r2SCAN and HSE06 predicts that KCu2(SO4)2(OH)2 (C2/m) has a vibrational frequency with the highest IR intensity of 963 1/cm, an IR intensity of the most intense mode of 2287 km/mol, a total integrated IR intensity of 10119 km/mol and a largest ωLO among the polar modes of 3631 1/cm.
r²SCAN predicts that ZnSbF7 (Imma) has a vibrational frequency with the highest IR intensity of 586 1/cm, an IR intensity of the most intense mode of 457 km/mol, a total integrated IR intensity of 1699 km/mol and a largest ωLO among the polar modes of 730 1/cm.
r2SCAN+rVV10 and r2SCAN predicts that Sr2Mg2Sb3 (C2/m) has a vibrational frequency with the highest IR intensity of 219 1/cm, an IR intensity of the most intense mode of 323 km/mol, a total integrated IR intensity of 1648 km/mol and a largest ωLO among the polar modes of 270 1/cm.
r²SCAN gives hexagonal PrCd₃P₃ (P6₃/mmc) a vibrational frequency with the highest IR intensity of 208 1/cm, an IR intensity of the most intense mode of 2856 km/mol, a total integrated IR intensity of 4672 km/mol and a largest ωLO among the polar modes of 321 1/cm.
r²SCAN gives rhombohedral Zn₃TeO₆ (R3) a vibrational frequency with the highest IR intensity of 419 1/cm, an IR intensity of the most intense mode of 1743 km/mol, a total integrated IR intensity of 6193 km/mol and a largest ωLO among the polar modes of 714 1/cm.
r2SCAN+rVV10 and r2SCAN gives RbTbSe2 (R-3m) a vibrational frequency with the highest IR intensity of 125 1/cm, an IR intensity of the most intense mode of 607 km/mol, a total integrated IR intensity of 749 km/mol and a largest ωLO among the polar modes of 202 1/cm.
r2SCAN+rVV10 and r2SCAN gives orthorhombic ZnBeTe₂ (Pmn2₁) a vibrational frequency with the highest IR intensity of 412 1/cm, an IR intensity of the most intense mode of 268 km/mol, a total integrated IR intensity of 1025 km/mol and a largest ωLO among the polar modes of 465 1/cm.
r2SCAN+rVV10 and r2SCAN predicts that monoclinic Na₃ErCl₆ (P2₁/c) has a vibrational frequency with the highest IR intensity of 233 1/cm, an IR intensity of the most intense mode of 156 km/mol, a total integrated IR intensity of 1482 km/mol and a largest ωLO among the polar modes of 301 1/cm.
r²SCAN gives tetragonal Ti₂Pt₂AlSb (I4̄2d) a vibrational frequency with the highest IR intensity of 214 1/cm, an IR intensity of the most intense mode of 781 km/mol, a total integrated IR intensity of 1860 km/mol and a largest ωLO among the polar modes of 338 1/cm.
r²SCAN predicts that monoclinic Ca₄Ta₂O₉ (P2₁/c) has a vibrational frequency with the highest IR intensity of 548 1/cm, an IR intensity of the most intense mode of 1329 km/mol, a total integrated IR intensity of 15598 km/mol and a largest ωLO among the polar modes of 817 1/cm.
r2SCAN+U and HSE06 predicts that pyrochlore Lu₂Mn₂O₇ has a vibrational frequency with the highest IR intensity of 447 1/cm, an IR intensity of the most intense mode of 6396 km/mol, a total integrated IR intensity of 12135 km/mol and a largest ωLO among the polar modes of 719 1/cm.
r2SCAN+U and HSE06 gives BaV6O11 (Cmcm) a vibrational frequency with the highest IR intensity of 386 1/cm, an IR intensity of the most intense mode of 3130 km/mol, a total integrated IR intensity of 19694 km/mol and a largest ωLO among the polar modes of 740 1/cm.
r²SCAN gives Cu2CdSiTe2S2 (Fmm2) a vibrational frequency with the highest IR intensity of 437 1/cm, an IR intensity of the most intense mode of 644 km/mol, a total integrated IR intensity of 1975 km/mol and a largest ωLO among the polar modes of 462 1/cm.
r²SCAN gives orthorhombic InGaF₄ (Cmcm) a vibrational frequency with the highest IR intensity of 529 1/cm, an IR intensity of the most intense mode of 343 km/mol, a total integrated IR intensity of 1704 km/mol and a largest ωLO among the polar modes of 597 1/cm.
r2SCAN+U and HSE06 predicts that spinel CdFe2O4 (Fd-3m) has a vibrational frequency with the highest IR intensity of 297 1/cm, an IR intensity of the most intense mode of 2817 km/mol, a total integrated IR intensity of 5919 km/mol and a largest ωLO among the polar modes of 620 1/cm.
r²SCAN gives Cu2ZnSiTeS3 (Cm) a vibrational frequency with the highest IR intensity of 443 1/cm, an IR intensity of the most intense mode of 563 km/mol, a total integrated IR intensity of 2182 km/mol and a largest ωLO among the polar modes of 501 1/cm.
r2SCAN+rVV10 and r2SCAN gives Ba4In2Se2S5 (P4/mbm) a vibrational frequency with the highest IR intensity of 137 1/cm, an IR intensity of the most intense mode of 672 km/mol, a total integrated IR intensity of 4141 km/mol and a largest ωLO among the polar modes of 367 1/cm.
PBEsol+U predicts that tetragonal FePdTeO₆ (P4₂nm) has a vibrational frequency with the highest IR intensity of 591 1/cm, an IR intensity of the most intense mode of 2440 km/mol, a total integrated IR intensity of 8337 km/mol and a largest ωLO among the polar modes of 675 1/cm.
r²SCAN gives triclinic K₂Zn(NH₂)₄ (P1̄) a vibrational frequency with the highest IR intensity of 232 1/cm, an IR intensity of the most intense mode of 212 km/mol, a total integrated IR intensity of 2572 km/mol and a largest ωLO among the polar modes of 3476 1/cm.
r²SCAN gives delafossite AgRhO₂ (R3̄m) a vibrational frequency with the highest IR intensity of 555 1/cm, an IR intensity of the most intense mode of 1281 km/mol, a total integrated IR intensity of 1646 km/mol and a largest ωLO among the polar modes of 642 1/cm.
r²SCAN gives tetragonal Al₂GeSe (I4̄2d) a vibrational frequency with the highest IR intensity of 313 1/cm, an IR intensity of the most intense mode of 407 km/mol, a total integrated IR intensity of 1394 km/mol and a largest ωLO among the polar modes of 414 1/cm.
r²SCAN gives orthorhombic Rb₂LiPO₄ (Cmc2₁) a vibrational frequency with the highest IR intensity of 1024 1/cm, an IR intensity of the most intense mode of 800 km/mol, a total integrated IR intensity of 3545 km/mol and a largest ωLO among the polar modes of 1091 1/cm.
r²SCAN gives orthorhombic Cu₃VSe₂S₂ (Cmm2) a vibrational frequency with the highest IR intensity of 440 1/cm, an IR intensity of the most intense mode of 166 km/mol, a total integrated IR intensity of 395 km/mol and a largest ωLO among the polar modes of 448 1/cm.
r²SCAN gives triclinic Y₃CuO₆ (P1̄) a vibrational frequency with the highest IR intensity of 337 1/cm, an IR intensity of the most intense mode of 1589 km/mol, a total integrated IR intensity of 7587 km/mol and a largest ωLO among the polar modes of 674 1/cm.
r2SCAN+U and HSE06 predicts that monoclinic BaMn₃(P₂O₇)₂ (P2₁/c) has a vibrational frequency with the highest IR intensity of 1167 1/cm, an IR intensity of the most intense mode of 1400 km/mol, a total integrated IR intensity of 14921 km/mol and a largest ωLO among the polar modes of 1228 1/cm.
r2SCAN+rVV10 and r2SCAN predicts that monoclinic Tl₂Te₃ (C2/c) has a vibrational frequency with the highest IR intensity of 80 1/cm, an IR intensity of the most intense mode of 279 km/mol, a total integrated IR intensity of 1020 km/mol and a largest ωLO among the polar modes of 122 1/cm.
r2SCAN+rVV10 and r2SCAN predicts that orthorhombic Ba₃SnS₄ (Pmm2) has a vibrational frequency with the highest IR intensity of 138 1/cm, an IR intensity of the most intense mode of 936 km/mol, a total integrated IR intensity of 3671 km/mol and a largest ωLO among the polar modes of 262 1/cm.
r2SCAN and HSE06 gives trigonal LiPdGaF₆ (P3̄1c) a vibrational frequency with the highest IR intensity of 412 1/cm, an IR intensity of the most intense mode of 549 km/mol, a total integrated IR intensity of 2543 km/mol and a largest ωLO among the polar modes of 594 1/cm.
r2SCAN+rVV10 and r2SCAN gives tetragonal Mg₂HgCdSe₄ (I4̄2m) a vibrational frequency with the highest IR intensity of 283 1/cm, an IR intensity of the most intense mode of 689 km/mol, a total integrated IR intensity of 1808 km/mol and a largest ωLO among the polar modes of 317 1/cm.
r²SCAN predicts that rhombohedral TlCd(NO₂)₃ (R3) has a vibrational frequency with the highest IR intensity of 1284 1/cm, an IR intensity of the most intense mode of 2332 km/mol, a total integrated IR intensity of 4403 km/mol and a largest ωLO among the polar modes of 1383 1/cm.
r²SCAN gives triclinic Cu₄In₃AlSe₈ (P1) a vibrational frequency with the highest IR intensity of 331 1/cm, an IR intensity of the most intense mode of 351 km/mol, a total integrated IR intensity of 2689 km/mol and a largest ωLO among the polar modes of 352 1/cm.
r²SCAN predicts that Fe2AsP3 (Pm) has a vibrational frequency with the highest IR intensity of 314 1/cm, an IR intensity of the most intense mode of 2316 km/mol, a total integrated IR intensity of 6402 km/mol and a largest ωLO among the polar modes of 501 1/cm.